r2SCAN+U gives a (10-2) slab of Tutton's salt Cs2Fe(SO4)2·6H2O (top layer half a plane of H, then half a plane of H and H) a local moment on the iron atoms nearest the surface of 3.50 μB.
r2SCAN meta-GGA predicts that the (10-10) surface of YbAgSi [P-62m] (ending in half a plane of YbAgSi over Ag) has a local moment on the ytterbium atoms nearest the surface of 0.09 μB.
r2SCAN meta-GGA predicts that a (201) slab of orthorhombic IrCa2O4 [Cmmm, #65] (top layer O, then Ca2IrO2) has a local moment on the iridium atoms nearest the surface of 0.50 μB.
r2SCAN meta-GGA gives a (10-11) slab of 1T-VLiS2 (top layer half a plane of Li, then S) a local moment on the vanadium atoms nearest the surface of 1.26 μB.
r2SCAN meta-GGA gives a (20-1) slab of monoclinic V2CoS4 [C2/m, #12] (top layer S, then VS) a local moment on the vanadium atoms nearest the surface of 1.33 μB and a local moment on the cobalt atoms nearest the surface of 2.23 μB.
r2SCAN+rVV10 gives a (02-21) slab of Cu-MOF-74 (C8H2Cu2O6) (top layer O, then 2 O (out of HCO2), HC (out of HCO2) and Cu) a local moment on the copper atoms nearest the surface of 0.58 μB.
r2SCAN meta-GGA gives the (001) surface of NbCrP [Pnma] (ending in Nb over P) a local moment on the chromium atoms nearest the surface of 2.42 μB.
r2SCAN+U predicts that a (100) slab of orthorhombic CoCaSrF7 [Pnma, #62] (top layer F, then CaF4) has a local moment on the cobalt atoms nearest the surface of 3.00 μB.